Computed values

Formula & Symmetry & Theory & Remark & Result \\
\hline
EuAlTeO6 & P312 & r2SCAN meta-GGA & the magnetic order is undecided & largest atomic moment 5.97 μB; magnetisation 0.63 T; lead of parallel spins over the best other order 1 meV per magnetic atom \\
Zr6OsIn2 & P-62m & r2SCAN meta-GGA & the magnetic order is undecided & largest atomic moment 0.06 μB; magnetisation 0.04 T; size of the spin polarisation at Fermi level 7 %; lead of parallel spins over the best other order 1 meV per magnetic atom \\